r2SCAN predicts that YTiC2 (P63/mmc) has an interband contribution to ε_2 at 3 eV of 6.1 and an interband contribution to ε_2 at 5 eV of 8.3.
r2SCAN predicts that monoclinic MgNiZn₁₁ (C2/m, monoclinic) has an interband contribution to ε_2 at 3 eV of 15 and an interband contribution to ε_2 at 5 eV of 3.5.
r2SCAN gives monoclinic Sr₃Ag₄Si₂ (C2/m, monoclinic) an interband contribution to ε_2 at 0.5 eV of 67, an interband contribution to ε_2 at 0.75 eV of 28, an interband contribution to ε_2 at 1 eV of 23, an interband contribution to ε_2 at 1.25 eV of 16, an interband contribution to ε_2 at 1.5 eV of 20 and an interband contribution to ε_2 at 2 eV of 16.
r2SCAN predicts that Ti6Ni7Ga16 (Fm-3m) has an interband contribution to ε_2 at 0.5 eV of 55, an interband contribution to ε_2 at 0.75 eV of 40, an interband contribution to ε_2 at 1 eV of 37, an interband contribution to ε_2 at 1.25 eV of 35, an interband contribution to ε_2 at 1.5 eV of 22 and an interband contribution to ε_2 at 2 eV of 27.
r2SCAN gives monoclinic Rh₈Ir₂Pt (C2/m, monoclinic) an interband contribution to ε_2 at 3 eV of 15 and an interband contribution to ε_2 at 5 eV of 3.9.
r2SCAN gives tetragonal Sc₂MoAg (P4/mmm, tetragonal) an interband contribution to ε_2 at 0.5 eV of 94, an interband contribution to ε_2 at 0.75 eV of 60, an interband contribution to ε_2 at 1 eV of 30, an interband contribution to ε_2 at 1.25 eV of 17, an interband contribution to ε_2 at 1.5 eV of 15 and an interband contribution to ε_2 at 2 eV of 17.
r2SCAN gives orthorhombic Ba₂Pd₅Ge₄ (Fmmm, orthorhombic) an interband contribution to ε_2 at 0.5 eV of 54, an interband contribution to ε_2 at 0.75 eV of 45, an interband contribution to ε_2 at 1 eV of 32, an interband contribution to ε_2 at 1.25 eV of 17, an interband contribution to ε_2 at 1.5 eV of 12 and an interband contribution to ε_2 at 2 eV of 9.7.
r2SCAN gives rhombohedral SrCoNi₂ (R-3m, rhombohedral) an interband contribution to ε_2 at 0.5 eV of 23, an interband contribution to ε_2 at 0.75 eV of 19, an interband contribution to ε_2 at 1 eV of 25, an interband contribution to ε_2 at 1.25 eV of 23, an interband contribution to ε_2 at 1.5 eV of 16 and an interband contribution to ε_2 at 2 eV of 13.
r2SCAN predicts that trigonal RhCu₃Al₆ (P3m1, trigonal) has an interband contribution to ε_2 at 0.5 eV of 16, an interband contribution to ε_2 at 0.75 eV of 21, an interband contribution to ε_2 at 1 eV of 31, an interband contribution to ε_2 at 1.25 eV of 21, an interband contribution to ε_2 at 1.5 eV of 15 and an interband contribution to ε_2 at 2 eV of 22.
r2SCAN gives tetragonal MgPt₇Ge₂ (I4/mmm, tetragonal) an interband contribution to ε_2 at 3 eV of 13 and an interband contribution to ε_2 at 5 eV of 6.3.
r2SCAN predicts that rhombohedral Ca₃Mg₇Al₂ (R-3m, rhombohedral) has an interband contribution to ε_2 at 0.5 eV of 100, an interband contribution to ε_2 at 0.75 eV of 87, an interband contribution to ε_2 at 1 eV of 52, an interband contribution to ε_2 at 1.25 eV of 30, an interband contribution to ε_2 at 1.5 eV of 20 and an interband contribution to ε_2 at 2 eV of 15.
r2SCAN predicts that tetragonal BaPtZnSn₂ (P4/nmm, tetragonal) has an interband contribution to ε_2 at 0.5 eV of 44, an interband contribution to ε_2 at 0.75 eV of 29, an interband contribution to ε_2 at 1 eV of 29, an interband contribution to ε_2 at 1.25 eV of 18, an interband contribution to ε_2 at 1.5 eV of 16 and an interband contribution to ε_2 at 2 eV of 15.